Calculated properties

## Cu₂MgCa₅ (space group No. 71)
r2SCAN results
unscreened plasma frequency: 3.14 eV
root-mean-square Fermi velocity: 4.18 ×10⁵ m/s
figure of merit ρ_0λ: 22.4 ×10⁻¹⁶ Ω m²
plasma frequency along the direction where it is lowest: 2.83 eV
maximum Drude plasma frequency: 3.43 eV
ρλ product along the best axis: 19.6 ×10⁻¹⁶ Ω m²

## Mg₄CaS₅ (space group No. 12), evaluated at temperature T = 300 K
r2SCAN results
third-order force as a percentage of the second-order force for classical thermal displacements: 18
percentage contribution of four-phonon processes to the scattering of heat-carrying phonons: 16
percentage contribution of tunneling to thermal conductivity: 10

## VO(SeO3) (space group P21/c), neutral V vacancy, V-rich
r²SCAN+U results
ΔM_net: -5 μ_B

## Sn₁₂Ag₃Hf₂₀Lu (space group No. 162), ISPIN = 1
r2SCAN results
E_form: -0.33 eV/atom